crystal	space group	functional	result
PtAuZn	Amm2	r2SCAN meta-GGA	electronic density of states N(E_F) with SO coupling 0.19 per eV per atom
ScRu2Sb	Fm-3m	r2SCAN meta-GGA	electronic density of states N(E_F) with SO coupling 0.04 per eV per atom
Hf3CuZn3	Imm2	r2SCAN meta-GGA	electronic density of states N(E_F) with SO coupling 0.78 per eV per atom; cohesive energy with SOC 3.96 eV per atom
Pa2C2S	C2/c	r2SCAN meta-GGA	electronic density of states N(E_F) with SO coupling 0.53 per eV per atom